Within dielectric-dependent PBE0, a-Ta₀.₉Ge₀.₁O₂.₄₅ in contact with gallium nitride (remark: a learned potential made the glass) is found to have a calculated E_g (insulator) of 5.770 eV. a-Zr₀.₇P₀.₃O₂.₁₅ in contact with 4H-SiC was studied in dielectric-dependent PBE0 (remark: a learned potential made the glass), where its calculated E_g (insulator) equals 6.62 eV.